Calculated properties

PBEsol gives alpha-TeO2 (space group P41212) (+3% biaxial strain in the (001) plane, other dimensions held) a harmonic mean of the directional hole effective masses of 2.926 m₀, a median energy of optical transitions of 5.451 eV, an energy relative to the unstrained structure of 6.286 meV atom⁻¹ and a half-trace of the in-plane stress tensor (compression negative) of 2.440 GPa.

HSE06+D3(BJ) predicts that UAs2O6 (space group #12) has a harmonic mean of the directional hole effective masses of 1.082 m₀.